First-principles data

| Crystal | Symmetry | Functional | Result |
|---|---|---|---|
| monoclinic ReMoP₂Cl₂ | Cm | PBE+D3(BJ) | cell volume (Z = 2) 209.7 Å³; volume per atom 17.48 Å³ |
| orthorhombic Co₃FeGe₂ | Immm | r2SCAN meta-GGA | cell volume (Z = 4) 281.8 Å³ |
| Zr3TiC | Pm-3m | DFT (PBEsol) | cell volume 92.19 Å³; number of atoms in the cell 5; volume per atom 18.44 Å³ |
| tetragonal Bi₂In₁₂AgCu | I4/mmm | GAM | cell volume 853.0 Å³; number of formula units Z 2; volume per atom 26.66 Å³ |
| monoclinic TaInSe₄ | P2/c | DFT (PBEsol) | cell volume (12 atoms) 289.0 Å³ |
| cubic PdH | Fm3̄m | r2SCAN meta-GGA | cell volume (Z = 4) 69.25 Å³; volume per atom 8.657 Å³ |
| trigonal Sn₄CuAuPd₂ | P3̄m1 | HSE06 hybrid DFT | cell volume 162.6 Å³; number of formula units Z 1; volume per atom 20.32 Å³ |
| Sr3Si2SnGe | Imm2 | r2SCAN meta-GGA | cell volume 392.5 Å³; number of formula units Z 2; volume per atom 28.04 Å³ |
| tetragonal InAgTe₂ | I4̄2d | PET-OMAD-S (machine-learned potential) | cell volume 530.5 Å³; number of formula units Z 4 |
| hexagonal Mo₃BaN₆ | P6̄2m | r2SCAN meta-GGA | cell volume (10 atoms) 148.0 Å³ |
| rhombohedral Zn₅Se₄Te | R3m | r2SCAN meta-GGA | cell volume (hexagonal axes) 716.0 Å³; number of formula units Z 3 |
| trigonal LaNaO₂ | P3m1 | r2SCAN meta-GGA | cell volume (4 atoms) 70.72 Å³; volume per atom 17.68 Å³ |
| rhombohedral HgCdSe₂ | R3m | SCAN | cell volume (hexagonal axes) 694.2 Å³; number of atoms in the cell 24; volume per atom 28.92 Å³ |
| cubic Cs₃SF | Pm3̄m | DFT-LDA | cell volume (5 atoms) 157.5 Å³ |
| monoclinic V₂Na₅N₅ | C2/m | r2SCAN meta-GGA | cell volume (Z = 2) 298.8 Å³ |
| tetragonal Cd₂Mg₂S₃Se | P4/mmm | PET-OMat-S (machine-learned potential) | cell volume 162.0 Å³; number of formula units Z 1 |